Calculated properties

Within r2SCAN+rVV10, the (001) surface of C12H8MnN4S2 (C2/c) (terminated by S over C and H) is found to have a computed E_g(surface) of 1.33 eV.
The (001) surface of La3GaOS5 (Pnma) (terminated by S over GaS) was studied in DFT (r2SCAN), where its computed E_g(surface) equals 1.50 eV.
The (0001) surface of BaMg5Bi4 (P-3m1) (terminated by half a layer of Mg over Bi) was studied in r2SCAN+rVV10, where its computed E_g(surface) equals 0.55 eV.
Within DFT (r2SCAN), the (110) surface of high-temperature clinoenstatite (MgSiO3) (C2/c) (ending in O over Mg) is found to have a computed E_g(surface) of 4.81 eV.
The (10-10) surface of PrCrTeO6 (P-31c) (ending in Cr (out of CrTe) over half a plane of O, half a plane of O, Te (out of CrTe) and Pr2O4) was studied in r2SCAN+U (remark: 4f levels left out), where its computed E_g(surface) equals 2.11 eV.
The (001) surface of La3BO3N2 (Pnma) (terminated by La over O) was studied in DFT (r2SCAN), where its computed E_g(surface) equals 1.30 eV.
The (001) surface of theta-Al2O3 (terminated by O over Al) was studied in DFT (r2SCAN), where its computed E_g(surface) equals 3.70 eV.
Within DFT (r2SCAN), the (010) surface of SrCaLaBiO6 (Pc) (terminated by O over O and LaO) is found to have a computed E_g(surface) of 1.77 eV.
Within r2SCAN+U, the (11-20) surface of TiTa3O6 (R-3) (terminated by O over O (out of TaO2), TaO (out of TaO2) and TaO) is found to have a computed E_g(surface) of 0.59 eV.
Within DFT (r2SCAN), the (110) surface of TiO2-II (Pbcn) (terminated by O over Ti) is found to have a computed E_g(surface) of 3.05 eV.
Within r2SCAN+rVV10, the (201) surface of BaPd2Se4 (P21/m) (ending in 3 Se over BaPdSe) is found to have a computed E_g(surface) of 0.00 eV.
The (10-10) surface of Sr5Nb4O15 (P-3c1) (terminated by O over Sr2NbO2) was studied in DFT (r2SCAN), where its computed E_g(surface) equals 3.24 eV.